Calculated properties

We ran r²SCAN+rVV10 on SrPdCl4 (I4/mcm) and found that its unit cell volume is 599.8 Å³ and its number of formula units Z is 4.
We ran r2SCAN on Ni9Si4B2 (I-42m, no. 121) and found that its cell volume (30 atoms) is 303.6 Å³.
We ran r2SCAN on Mg3CdZn4S8 (P3m1, no. 156) and found that its unit cell volume is 342.5 Å³, its number of atoms in the cell is 16 and its volume per atom is 21.41 Å³.
We ran PBEsol on Y2Mo10Rh3 (I4/mmm, no. 139) and found that its unit cell volume (Z = 2) is 488.1 Å³.
When Sr2FeTcO6 (C2/m, no. 12) is calculated with r2SCAN, the conventional cell volume is 242.0 Å³ and the number of atoms in the cell is 20.
When cubic cesium silver bismuth bromide is calculated with r²SCAN+rVV10, the cell volume (40 atoms) is 1418 Å³.
When Ta3NbAu (P-1, no. 2) is calculated with r2SCAN, the unit cell volume is 177.9 Å³ and the number of formula units Z is 2.
We ran PET-OMat-S (machine-learned potential) on CrAl4 (I4/m, no. 87) and found that its conventional cell volume is 146.0 Å³ and its number of formula units Z is 2.
When iron phosphate (P1, no. 1) is calculated with r²SCAN+U, the unit-cell volume is 331.0 Å³, the number of formula units Z is 3 and the volume per atom is 18.39 Å³.
When C15b HfNi5 is calculated with r2SCAN, the unit cell volume is 289.0 Å³ and the number of formula units Z is 4.
When IrSeF (R3m, no. 160) is calculated with HSE06+D3, the volume of the conventional unit cell (hexagonal axes, Z = 3) is 156.2 Å³.
We ran GAM on BaScP2O8 (P-3m1) and found that its cell volume V is 185.3 Å³ and its number of atoms in the cell is 12.
When orthorhombic stannous fluoride is calculated with MACE-MPA-0 (machine-learned potential) (remark: doubtful: it relaxed to a cell whose proportions differ from the given one's by over 8%), the cell volume (12 atoms) is 245.0 Å³.
We ran r2SCAN on Cu2GaTiS4 (I-4, no. 82) and found that its volume of the unit cell (Z = 2) is 305.4 Å³.
When CsSn2(AsO4)3 (R-3c, no. 167) is calculated with r2SCAN, the conventional cell volume (hexagonal axes) is 1671 Å³ and the number of atoms in the cell is 108.
We ran rev-vdW-DF2 on GeS (F-43m) and found that its unit cell volume is 222.0 Å³ and its number of formula units Z is 4.
When In3GaAlP2As3 (Cm, no. 8) is calculated with PET-OMat-S (machine-learned potential), the unit-cell volume is 515.3 Å³ and the number of atoms in the cell is 20.
We ran PBEsol on Rb2NiH4 (I4/mmm) and found that its cell volume V is 269.3 Å³ and its number of atoms in the cell is 14.
When TiIr (Pmma, no. 51) is calculated with r2SCAN, the unit cell volume (Z = 2) is 60.30 Å³.
We ran r2SCAN on ZrPd3Au3 (P63/m, no. 176) and found that its unit cell volume is 235.3 Å³, its number of formula units Z is 2 and its volume per atom is 16.81 Å³.
We ran r2SCAN on Co5Si9P (P-1) and found that its unit-cell volume (30 atoms) is 373.2 Å³.
We ran PBEsol on RbCl2 (I4/mmm, no. 139) and found that its unit cell volume is 408.7 Å³, its number of atoms in the cell is 12 and its volume per atom is 34.06 Å³.
When MgZnSe2 (R3m, no. 160) is calculated with r2SCAN, the unit cell volume (hexagonal axes) is 293.8 Å³, the number of atoms in the cell is 12 and the volume per atom is 24.48 Å³.
When Ba2Sr2ZrW3O6N6 (Amm2, no. 38) is calculated with r²SCAN+rVV10, the conventional cell volume (Z = 2) is 546.8 Å³.